Task: estimate the r2SCAN with HSE06 band edges result for interstitial H (H_i) in tetragonal hafnium zirconium platinum antimonide (Hf2ZrPt4Sb4) (No. 121) (in the growth that favours it most).
Answer: defect formation enthalpy with the Fermi energy at midgap 1.43 eV

Q: What does r2SCAN with HSE06 band edges give for a vacant Ba site (Va_Ba) in tetragonal Ba2InO3F (No. 129) (site 2c at 0.25 0.25 0.38, in the growth that favours it most) (remark: further charges may be stable)?
A: The defect formation enthalpy with the Fermi energy at midgap is 0.96 eV.

Task: estimate the r2SCAN+rVV10 with HSE06 band edges result for interstitial H (H_i) in orthorhombic strontium thorium bromide (SrThBr6) (No. 51) (in the growth that favours it most).
Answer: defect formation enthalpy with the Fermi energy at midgap 1.58 eV

Task: estimate the r2SCAN with HSE06 band edges result for Cl on O's site in Sr2PO3N (Pnma) (site 8d at 0.23 0.53 0.33, in the growth that favours it most) (remark: further charges may be stable).
Answer: defect formation enthalpy with the Fermi energy at midgap 3.37 eV

Task: estimate the r2SCAN with HSE06 band edges result for interstitial H (H_i) in tetragonal BeAl2SiN4 (No. 121) (in the growth that favours it most).
Answer: defect formation enthalpy with the Fermi energy at midgap 1.31 eV

Task: estimate the r2SCAN with HSE06 band edges result for Cu on Ta's site in Cu6TaNbSe8 (F-43m) (in the growth that favours it most).
Answer: defect formation enthalpy with the Fermi energy at midgap 1.07 eV

Q: What does r2SCAN with HSE06 band edges give for a vacant Ga site (Va_Ga) in rhombohedral lanthanum gallate (in the growth that favours it most) (remark: further charges may be stable)?
A: The defect formation enthalpy with the Fermi energy at midgap is 0.83 eV.

Task: estimate the r2SCAN+rVV10 with HSE06 band edges result for Cl incorporated on the Se sublattice (Cl_Se) in rhombohedral Mg2P2Se6 (No. 148) (in the growth that favours it most).
Answer: defect formation enthalpy with the Fermi energy at midgap 1.24 eV

Task: estimate the r2SCAN with HSE06 band edges result for a vacant Ba site (Va_Ba) in tetragonal BaSr2GaO4F (No. 140) (in the growth that favours it most).
Answer: defect formation enthalpy with the Fermi energy at midgap 0.07 eV

Task: estimate the r2SCAN+rVV10 with HSE06 band edges result for N on Te's site in Cu2CdSnTeSe3 (Cm) (in the growth that favours it most).
Answer: defect formation enthalpy with the Fermi energy at midgap 2.90 eV

Q: What does r2SCAN with HSE06 band edges give for interstitial O (O_i) in hexagonal silver cobalt oxide (No. 194) (in the growth that favours it most) (remark: further charges may be stable)?
A: The defect formation enthalpy with the Fermi energy at midgap is 3.49 eV.

Q: What does r2SCAN+rVV10 with HSE06 band edges give for F incorporated on the Te sublattice (F_Te) in tetragonal mercury zinc telluride (HgZnTe2) (No. 115) (in the growth that favours it most)?
A: The defect formation enthalpy with the Fermi energy at midgap is 1.41 eV.

Q: What does r2SCAN with HSE06 band edges give for a vacant Zn site (Va_Zn) in orthorhombic copper zinc silicon sulfide (in the growth that favours it most) (remark: further charges may be stable)?
A: The defect formation enthalpy with the Fermi energy at midgap is -0.04 eV.

Q: What does r2SCAN with HSE06 band edges give for K incorporated on the Ba sublattice (K_Ba) in hexagonal BaZn(BO3)F (No. 174) (in the growth that favours it most) (remark: further charges may be stable)?
A: The defect formation enthalpy with the Fermi energy at midgap is 0.04 eV.

Task: estimate the r2SCAN+rVV10 with HSE06 band edges result for F on Te's site in CdInSbTe (R3m) (in the growth that favours it most).
Answer: defect formation enthalpy with the Fermi energy at midgap 1.23 eV

Task: estimate the r2SCAN with HSE06 band edges result for O incorporated on the N sublattice (O_N) in pyrite-type GeN2 (No. 205) (in equilibrium with the phases into which the crystal would decompose).
Answer: defect formation enthalpy with the Fermi energy at midgap 1.06 eV